First-principles data

crystal  space group  theory  remark  result
ordered Zn0.5Cd0.5HOF  Pm, monoclinic  r²SCAN+D3(BJ)-ATM  -  unit cell volume 80.90 Å³; number of atoms in the cell 8
RbCa2Cl5  Immm, orthorhombic  DFT (LDA)  -  unit cell volume (Z = 2) 400.7 Å³
Hf4SnS6Se4  P3m1, trigonal  r²SCAN+D3(BJ)  -  unit cell volume 355.0 Å³; number of atoms in the cell 15
Sr4Al6O13  I-43m, cubic  r²SCAN+rVV10  -  cell volume V (46 atoms) 739.2 Å³; volume per atom 16.07 Å³
PdHf2O6  P321  r²SCAN+rVV10  -  volume of the unit cell (Z = 3) 316.7 Å³; volume per atom 11.73 Å³
WC2  P6222, hexagonal  DFT (r2SCAN)  -  unit cell volume 80.18 Å³; number of formula units Z 3
Ga2CrTeO8  Cmmm, orthorhombic  DFT (r2SCAN)  -  unit cell volume 245.5 Å³; number of formula units Z 2
ordered NbMo0.5W2.5  Immm, orthorhombic  DFT (r2SCAN)  -  cell volume V (16 atoms) 260.9 Å³
Sr2MgIn3  Fmmm, orthorhombic  DFT (r2SCAN)  -  unit-cell volume (Z = 8) 1454 Å³
Rb2SnS3  C2/m  r²SCAN+rVV10  -  unit-cell volume (Z = 4) 775.2 Å³
GeSn4C5  R3m  DFT (LDA)  -  unit-cell volume (hexagonal axes) 441.5 Å³; number of formula units Z 3
NdRhH6  R-3m, rhombohedral  DFT (r2SCAN)  -  unit cell volume (hexagonal axes) 212.4 Å³; number of formula units Z 3
BeNiO2  Fdd2  r²SCAN+U  -  unit cell volume (32 atoms) 279.0 Å³; volume per atom 8.720 Å³
TiGeSi  Imm2, orthorhombic  MACE-MPA-0 (machine-learned potential)  doubtful: it relaxed to a cell whose proportions differ from the given one's by over 8%  unit-cell volume (Z = 2) 91.74 Å³
Cs2CuCl4  Pnma  r²SCAN+D4  -  unit cell volume 908.6 Å³; number of atoms in the cell 28
GeSiBr  P-3m1, trigonal  vdW-DF-cx  -  cell volume 155.3 Å³; number of atoms in the cell 6
CaPd2P2  P4/mmm, tetragonal  PET-OMat-S (machine-learned potential)  -  unit cell volume 85.79 Å³; number of atoms in the cell 5
CrMnAl2  P4/mmm, tetragonal  HSEsol  doubtful  volume of the conventional unit cell 59.36 Å³; number of atoms in the cell 4
HfZr2WC4  R-3m, rhombohedral  DFT (r2SCAN)  -  unit-cell volume (hexagonal axes) 290.9 Å³; number of atoms in the cell 24
LaYPS  R3m, rhombohedral  DFT (PBEsol)  -  cell volume (hexagonal axes) 280.1 Å³; number of atoms in the cell 12; volume per atom 23.34 Å³
Sr6MgAl6HfO18  R-3, rhombohedral  DFT (r2SCAN)  -  unit cell volume (hexagonal axes) 1362 Å³; number of formula units Z 3
Sn2Ge5Si  Pmm2, orthorhombic  PET-OMat-S (machine-learned potential)  -  unit-cell volume 211.4 Å³; number of formula units Z 1; volume per atom 26.43 Å³
Li2SiSe3  Cc, monoclinic  DFT (r2SCAN)  -  cell volume (24 atoms) 550.1 Å³; volume per atom 22.92 Å³
ScZrV2Bi2  I4mm  r²SCAN+SOC  -  unit-cell volume 249.0 Å³; number of atoms in the cell 12
Y6Rh2In  Immm, orthorhombic  DFT (r2SCAN)  -  unit-cell volume (Z = 4) 947.2 Å³
Sb2AlNAs2  P3m1, trigonal  DFT (LDA)  -  volume of the conventional unit cell 132.8 Å³; number of atoms in the cell 6
Pb4SO7  R3, rhombohedral  DFT (PBEsol)  -  unit cell volume (hexagonal axes, Z = 3) 496.4 Å³
Hf3Pt3As4  I-43d  DFT (r2SCAN)  -  volume of the unit cell 731.6 Å³; number of formula units Z 4
In2B3As2Sb3  R3m, rhombohedral  DFT (r2SCAN)  -  conventional cell volume (hexagonal axes, Z = 3) 658.3 Å³
Zr4ON3  Cmmm, orthorhombic  DFT (r2SCAN)  -  unit-cell volume (16 atoms) 193.6 Å³
Tl2Hg3Te4  C2/c  DFT (r2SCAN)  -  conventional cell volume (Z = 4) 1225 Å³; volume per atom 34.04 Å³
VPt3Zn2  P4/mmm, tetragonal  HSEsol  -  unit cell volume 82.63 Å³; number of formula units Z 1